Simulation summary

- NiPdF4 (P-1): r²SCAN+U cell volume per atom 13 Å3/atom
- NaLi6Pb8Cl24 (#5): HSE06 cell volume per atom 29 Å3/atom
- zincblende MgSe (#216): HSE06+D3 cell volume per atom 25 Å3/atom
- YAgO2 (#62): r²SCAN cell volume per atom 15 Å3/atom